TASK gives cubic Ba2RuFeSe6 in #225 a computed band gap of 0.00 eV.

r²SCAN+U gives hexagonal BaCoSiO4 in #173 a field gradient Vzz (Co) of 3.36 ×10²¹ V/m², a field gradient's asymmetry (Co) of 0.47, a quadrupole coupling size (Co) of 34.1 MHz, a highest NQR line (Co) of 7.14 MHz, a field gradient Vzz (Si) of 0.68 ×10²¹ V/m² and a field gradient's asymmetry (Si) of 0.78.

r²SCAN+rVV10 predicts that AgCdAsTe3 in Cc has an energy above hull of 31 meV/atom, a cohesive energy of 2.68 eV/atom, a density of 6.38 g/cm³ and a formation energy with spin-orbit coupling of -0.159 eV/atom.

r2SCAN meta-GGA gives tetragonal Fe13Co3 in #123 a magnetisation of 2.51 T and a spin polarisation at Fermi level of -48 %.

r²SCAN+rVV10 predicts that monoclinic NaSnBrCl2 in #11 has a hole density of states mass of 5.6 m_e, an effective density of valence states at 300 K of 3.3e+20 per cm³ and a distance to the next valence band of 0.00 eV.

HSEsol predicts that monoclinic LiCdInSe3 in #8 (+3% biaxial strain in the (010) plane) has a computed band gap of 1.73 eV.

r2SCAN meta-GGA gives BaAgAuGa2 in Imm2 an electrons per atom (filled shells, Ga 4s) of 1.3, a band centre from the Fermi level (filled shells, Ga 4s) of -6.15 eV, an electrons per atom (filled shells, Ga 4p) of 2.5 and a band centre from the Fermi level (filled shells, Ga 4p) of -2.64 eV.

HSE06+SOC gives holes in triclinic Sr(HSeO3)2 in #2 a Seebeck coefficient at 300 K (doping 1e+18 per cm³) of 627 μV/K, a Seebeck coefficient at 300 K (doping 1e+19 per cm³) of 430 μV/K, a Seebeck coefficient at 300 K (doping 1e+20 per cm³) of 237 μV/K and a Seebeck coefficient at 300 K (doping 1e+21 per cm³) of 81 μV/K.

HSE06 hybrid DFT predicts that orthorhombic RuGe2 in #58 (on the lattice of PtGe2) (remark: without LO-TO splitting) has a highest zone-center phonon of 354 cm-1.

r2SCAN meta-GGA gives monoclinic Sr6Y2Al4O15 in #5 a rms displacement at 298 K (Sr, a) of 0.096 Å, a rms displacement at 298 K (Sr, b) of 0.109 Å, a rms displacement at 298 K (Sr, c) of 0.086 Å, a rms displacement at 298 K (Y, a) of 0.065 Å, a rms displacement at 298 K (Y, b) of 0.067 Å and a rms displacement at 298 K (Y, c) of 0.069 Å.

r²SCAN+SOC gives Ti3Pd4Sb4 in I-42m (remark: The undoped crystal's own electrons and holes change the coefficient by 10 μV/K or more up to 10¹⁸ per cm³ at 600 K and up to 10¹⁹ at 900 K, and the second set's often at heavier doping and lower temperature too. Those values hang on the gap, and on giving electrons and holes the same relaxation time) a undoped conductivity over relaxation time (a, 600 K) of 0.014 ×10¹⁸ per Ω m s, a undoped conductivity over relaxation time (a, 900 K) of 0.26 ×10¹⁸ per Ω m s, a undoped conductivity over relaxation time (c, 600 K) of 0.011 ×10¹⁸ per Ω m s and a undoped conductivity over relaxation time (c, 900 K) of 0.20 ×10¹⁸ per Ω m s.

MACE-MPA-0 (machine-learned potential) predicts that MgSnBi2 in Pmmn (remark: without LO-TO splitting) has a highest zone-center phonon of 172 cm-1.

r²SCAN with HSE06's shift predicts that amorphous Hf95Ta5 oxide (remark: a learned potential made the glass) has a computed Tauc gap of 5.357 eV and a refractive index at 633 nm of 2.096.

r2SCAN meta-GGA predicts that InAl2GaAs2Sb2 in Pm (+0.75% biaxial strain in the (010) plane) has a lattice constant a of 7.033 Å, a lattice constant b of 4.239 Å, a lattice constant c of 7.401 Å, a density of 4.755 g/cm³, a mean distance to the nearest neighbour of 2.546 Å and a shortest distance from As to its first shell of neighbours of 2.447 Å.

r²SCAN+rVV10 gives monoclinic C13H7F4N in #4 an electron effective mass of 5.60 m_e.

r²SCAN+rVV10 and r²SCAN predicts that triclinic ZnAl2Te3Se in #1 has a strongest Raman line of 107 cm-1, a strongest Raman line percent of area of 37, a strongest Raman line efficiency of 2000 ×10⁻⁹ per cm per sr, a total Raman efficiency of 5600 ×10⁻⁹ per cm per sr and a mean electronic permittivity of 7.00.